Calculated properties

## InSbSe3 (R3m), sheet, 2 layers
DFT-LDA results
cleavage energy: 0.27 J/m2

## monoclinic Hf2ZrSe6 (hafnium zirconium selenide) (#12), nanosheet, 3-layer slab
PET-OMat-S+D3(BJ) (machine-learned potential) results
cleavage energy: 0.46 J/m2

## rhombohedral GeSb2S2Te2 (#160), nanosheet, thickness 1 layer
optB88-vdW results
cleavage energy: 0.70 J/m2

## WSSe (P-3m1), sheet, 4 layers
PBE+D3(BJ) results
cleavage energy: 0.62 J/m2

## hexagonal GaSe (gallium selenide) (#187), nanosheet, 4-layer slab
PBE+D3(BJ) results
cleavage energy: 0.30 J/m2

## CrSiTe3 (R-3), sheet, 2 layers
MACE-MPA-0+D3(BJ) (machine-learned potential) results
cleavage energy: 0.42 J/m2

## AuInSe2 (R3m), sheet, 3 layers
PBE+D3(BJ) results
cleavage energy: 0.38 J/m2

## α-PtO2 (P-3m1), sheet, 4 layers
DFT-LDA results
cleavage energy: 0.21 J/m2

## tetragonal CdPb3O4 (cadmium lead oxide) (#99), nanosheet, 2-layer slab
PET-MAD-S 1.6+D3(BJ) (machine-learned potential) results
cleavage energy: 0.44 J/m2

## monoclinic ordered Hf0.5Zr0.5Se2 (#11), nanosheet, 2-layer slab
DFT-LDA results
cleavage energy: 0.32 J/m2

## orthorhombic ScNbSe2Te2 (#31), nanosheet, 2-layer slab
PBE+D3(BJ) results
cleavage energy: 0.49 J/m2

## trigonal PtS2 (platinum sulfide) (#164), nanosheet, 3-layer slab
PBE+D3(BJ) results
cleavage energy: 0.62 J/m2